Simulation summary

Task: estimate the DFT (r2SCAN) result for the lutetium molybdenum oxide Lu2MoO6 (C2/c).
Answer: formation energy -3.16 eV/atom

Task: estimate the DFT (r2SCAN) result for KSc4SbS4 (P63/mmc).
Answer: formation energy -1.86 eV/atom

Task: estimate the optB88-vdW result for NiSbTe (P3m1).
Answer: formation energy -0.06 eV/atom

Q: What does r²SCAN+rVV10 give for ThOBr (R-3m)?
A: The formation energy is -2.96 eV/atom.

Task: estimate the DFT (LDA) result for HfNbCN (P4/mmm).
Answer: formation energy -1.38 eV/atom

Task: estimate the DFT (r2SCAN) result for intermetallic MoFePt2 (I4/mmm).
Answer: formation energy -0.27 eV/atom

Q: What does DFT (r2SCAN) give for Lu2Si2O7 (P21/c)?
A: The formation energy is -3.48 eV/atom.

Q: What does r²SCAN+U+rVV10 give for the bismuth cobalt oxide Bi2CoO5 (P1)?
A: The formation energy is -1.25 eV/atom.

Q: What does DFT (r2SCAN) give for the calcium tantalum oxide Ca2Ta2O7 (P21)?
A: The formation energy is -3.33 eV/atom.

Q: What does DFT-PBEsol give for TiNbW2C3 (Cm) (1 + 1 superlattice)?
A: The formation energy is -0.50 eV/atom.

Task: estimate the DFT (r2SCAN) result for MgPt4Ge2 (P42/mnm).
Answer: formation energy -0.46 eV/atom

Task: estimate the DFT (LDA) result for NbSi (P213) (remark: doubtful: it includes the strain energy of another functional's geometry).
Answer: formation energy -0.51 eV/atom

Q: What does DFT (r2SCAN) give for intermetallic FeIr3 (C2/m)?
A: The formation energy is -0.10 eV/atom.

Task: estimate the DFT-PBE result for spinel MnFe2O4 (Fd-3m).
Answer: formation energy -1.33 eV/atom
In experiments on MnFe2O4 (Fd-3m), the formation enthalpy is -292.8 kcal/mol (spinel, 298 K, galvanic cell EMF).

Task: estimate the DFT (r2SCAN) result for GeS3 (P212121).
Answer: formation energy -0.23 eV/atom

Q: What does DFT (r2SCAN) give for monoclinic Dy2O3?
A: The formation energy is -3.88 eV/atom.
Measurements on Dy2O3 (C-type, Ia-3) find a formation enthalpy of -1863 kJ/mol, or -3.862 eV/atom (298.15 K).

Q: What does SevenNet-l3i5 (machine-learned potential) give for YCuSn2S4 (P2/m)?
A: The formation energy is -0.75 eV/atom.

Task: estimate the WC result for cubic ZrPt3.
Answer: formation energy -1.05 eV/atom
As measured, ZrPt3 (P63/mmc) has a formation enthalpy of -552 kJ/mol (298 K).

Q: What does TPSS give for Ga2BP3 (Imm2) (remark: doubtful: it includes the strain energy of another functional's geometry)?
A: The formation energy is -0.28 eV/atom.

Q: What does DFT (r2SCAN) give for the calcium iron rhodium phosphide CaFeRhP2 (I-4m2)?
A: The formation energy is -0.89 eV/atom.

Task: estimate the r²SCAN+rVV10 result for the sodium beryllium scandium telluride NaBeScTe3 (Cmcm).
Answer: formation energy -1.03 eV/atom

Task: estimate the DFT-PBEsol result for RbGaO2 (I-42d).
Answer: formation energy -1.89 eV/atom

Task: estimate the DFT (r2SCAN) result for the copper vanadium oxide Cu2VO5 (P21/c).
Answer: formation energy -1.47 eV/atom

Q: What does r²SCAN+rVV10 give for CdZn4Te5 (I-4m2)?
A: The formation energy is -0.52 eV/atom.